KSr<sub>2</sub>Si<sub>3</sub>ON<sub>5</sub> (P2<sub>1</sub>/c, monoclinic) by r2SCAN -> net moment per formula unit 0.00 μB
ThMn<sub>2</sub>AsN (Cmcm, orthorhombic) by r2SCAN+rVV10 -> net moment per formula unit 0.18 μB
TaMn<sub>2</sub>Ge (Fm-3m, cubic) by r2SCAN (remark: another spin order may be lower) -> net moment per formula unit 5.19 μB
YInO3 (P63/mmc) by PBE -> net moment per formula unit 0.00 μB
PuAlSiH (P-6m2) by r2SCAN -> net moment per formula unit 0.00 μB
Rb<sub>3</sub>Te<sub>2</sub>S (P-62m, hexagonal) by r2SCAN+rVV10 -> net moment per formula unit 0.00 μB
LiSc<sub>3</sub>S<sub>4</sub> (R-3m, rhombohedral) by r2SCAN -> net moment per formula unit 0.00 μB
Lu<sub>2</sub>Mn<sub>3</sub>NiSi<sub>4</sub> (C222, orthorhombic) by v2-sregTM (remark: another spin order may be lower) -> net moment per formula unit 4.64 μB
CrNi<sub>3</sub>Pd<sub>12</sub> (P4/mmm, tetragonal) by r2SCAN -> net moment per formula unit 2.79 μB
YAlSe<sub>3</sub> (P2<sub>1</sub>/c, monoclinic) by HSE06 -> net moment per formula unit 0.00 μB
MgVI<sub>4</sub> (R-3m, rhombohedral) by optB88-vdW+U -> net moment per formula unit 3.0 μB
Mn<sub>2</sub>CoNb<sub>2</sub>O<sub>8</sub> (C2/c, monoclinic) by r2SCAN -> net moment per formula unit 0.00 μB
K2Mn(SeO3)2 (R-3m) by PBE -> net moment per formula unit 0.00 μB
TiGe<sub>5</sub> (Cmcm, orthorhombic) by r2SCAN -> net moment per formula unit 0.00 μB
OsCrO<sub>4</sub> (C2/m, monoclinic) by PBE+U (remark: another spin order may be lower) -> net moment per formula unit 1.9 μB
VMoO<sub>5</sub>F (P1, triclinic) by r2SCAN+rVV10 -> net moment per formula unit 0.00 μB
NiPd (P-3m1) by PBE (remark: another spin order may be lower) -> net moment per formula unit 0.98 μB
Pt<sub>5</sub>Ni<sub>4</sub>Ag (P4/mmm, tetragonal) by BEEF-vdW -> net moment per formula unit 4.17 μB
Sr<sub>2</sub>LaScO<sub>5</sub> (P4/mmm, tetragonal) by r2SCAN -> net moment per formula unit 0.00 μB
PbS3 (P-421m) by r2SCAN+rVV10 -> net moment per formula unit 0.00 μB
YMnCoB<sub>2</sub> (I-4m2, tetragonal) by r2SCAN -> net moment per formula unit 2.18 μB
Cu<sub>3</sub>Si<sub>4</sub>O<sub>10</sub>(OH)<sub>2</sub> (P-1, triclinic) by r2SCAN+U+rVV10 (remark: the magnetic order is undecided) -> net moment per formula unit 1.00 μB
AgAuCrO4 (Pnma) by PBE+U -> net moment per formula unit 0.00 μB
Ta3Co4Ag (P3m1) by PBEsol (remark: another spin order may be lower) -> net moment per formula unit 4.85 μB